Simulation summary

[PBEsol] Cd6S2TeSe3 (Cm): volume of the conventional unit cell (Z = 2) = 669.2 Å³